DFT results

When AlLa2Y (P4/mmm, #123) is calculated with OFR2, the unit cell volume is 119.5 Å³ and the number of atoms in the cell is 4.
We ran DFT (r2SCAN) on TlTiHF6 (P1, #1) and found that its unit cell volume is 132.8 Å³ and its number of formula units Z is 1.
When CsIF6 (R-3m) is calculated with PET-MAD-S 1.6 (machine-learned potential), the unit cell volume (hexagonal axes, 24 atoms) is 472.8 Å³ and the volume per atom is 19.70 Å³.
We ran DFT (r2SCAN) on ZrPtGe (Pnma, #62) and found that its unit cell volume is 205.5 Å³ and its number of formula units Z is 4.
We ran r2SCAN+rVV10 on GaNbWS5 (P-1, #2) and found that its unit cell volume is 583.7 Å³ and its number of atoms in the cell is 32.
We ran DFT (r2SCAN) on NiAs-type zirconium monotelluride and found that its unit cell volume (Z = 2) is 96.44 Å³.
When Cu3Au-type CrPt3 is calculated with DFT (r2SCAN), the unit cell volume (Z = 1) is 59.15 Å³ and the volume per atom is 14.79 Å³.
When Cr3Fe5 (Cmmm) is calculated with revTPSS (remark: doubtful), the unit cell volume (16 atoms) is 171.5 Å³ and the volume per atom is 10.72 Å³.
We ran DFT (PBE) on AuGa (Pnma) and found that its unit cell volume is 147.5 Å³, its number of formula units Z is 4 and its volume per atom is 18.44 Å³.
We ran r2SCAN+D4 on H4POI (Cm) and found that its unit cell volume is 239.7 Å³, its number of atoms in the cell is 14 and its volume per atom is 17.12 Å³.
We ran DFT (r2SCAN) on FeAl24B7N32 (P1) and found that its unit cell volume (64 atoms) is 624.0 Å³.
We ran rev-vdW-DF2 on calomel (mercury monochloride) and found that its unit cell volume is 222.2 Å³ and its number of atoms in the cell is 8.
When NbMoGe4 (P4/mmm, #123) is calculated with DFT (PBEsol), the unit cell volume (Z = 1) is 92.25 Å³.
When ScZr4TiPb4 (P4/m) is calculated with r2SCAN+SOC, the unit cell volume (Z = 1) is 234.1 Å³.
When TiRu2In (Fm-3m) is calculated with PET-OMat-S (machine-learned potential), the unit cell volume is 252.0 Å³ and the number of atoms in the cell is 16.
When Zr3SSe2Te3 (P3m1, #156) is calculated with r2SCAN+rVV10, the unit cell volume is 250.4 Å³, the number of atoms in the cell is 9 and the volume per atom is 27.82 Å³.
We ran r2SCAN+D4 on tetradymite-type Hf2PTe2 (R-3m) and found that its unit cell volume (hexagonal axes) is 375.6 Å³ and its number of formula units Z is 3.
We ran rigid-ion Morse (force field) on SrMg7O8 (P3m1, #156) and found that its unit cell volume is 210.6 Å³ and its number of atoms in the cell is 16.
When K2Cu8S7 (I-4m2, #119) is calculated with DFT (r2SCAN), the unit cell volume is 605.9 Å³ and the number of atoms in the cell is 34.
We ran DFT (r2SCAN) on CuPt-ordered In2PAs (R3m) and found that its unit cell volume (hexagonal axes) is 323.7 Å³ and its number of atoms in the cell is 12.
We ran Stillinger-Weber (force field) on Hg4ZnTe5 (I-4m2, #119) and found that its unit cell volume (20 atoms) is 650.9 Å³ and its volume per atom is 32.55 Å³.
When Sm4GaSbS9 (Aea2, #41) is calculated with DFT (r2SCAN), the unit cell volume (Z = 8) is 2771 Å³ and the volume per atom is 23.09 Å³.
We ran optB88-vdW on TiPd5Si (P4/mmm, #123) and found that its unit cell volume (Z = 1) is 107.6 Å³.
When HfPt2Cu (Pmmn, #59) is calculated with DFT (PBEsol), the unit cell volume is 121.4 Å³ and the number of formula units Z is 2.
We ran PBEsol+D3(BJ) on Al5PAs4 (I-4m2, #119) and found that its unit cell volume (20 atoms) is 436.6 Å³.
When Cs3AgTe (Cmc2_1, #36) is calculated with DFT (PBE), the unit cell volume (Z = 4) is 1182 Å³ and the volume per atom is 59.10 Å³.
When Cu2GaAlTe4 (I-42m, #121) is calculated with r2SCAN+rVV10, the unit cell volume is 431.2 Å³, the number of formula units Z is 2 and the volume per atom is 26.95 Å³.
We ran DFT (LDA) on chalcopyrite GaAlAs2 and found that its unit cell volume is 356.4 Å³ and its number of formula units Z is 4.
When YSH (P63/mmc) is calculated with PET-OMat-S (machine-learned potential), the unit cell volume is 91.12 Å³ and the number of atoms in the cell is 6.
When Cu2MnAl-type Mn2CoAl is calculated with DFT (r2SCAN), the unit cell volume (16 atoms) is 207.0 Å³.
When BaSr2SnN (P4/mmm) is calculated with hybrid DFT (HSE06), the unit cell volume (Z = 1) is 152.4 Å³.
When La2YScO6 (P1, #1) is calculated with hybrid DFT (HSE06), the unit cell volume is 311.4 Å³ and the number of atoms in the cell is 20.